{"compound": "Nb3WC2", "space_group": "Cm, No. 8", "method": "PET-OMat-S (machine-learned potential)", "conventional cell volume (12 atoms) [Å³]": 166.1, "volume per atom [Å³]": 13.85}
{"compound": "ScCuAl2", "space_group": "Cmcm", "method": "DFT (r2SCAN)", "unit cell volume (16 atoms) [Å³]": 260.3}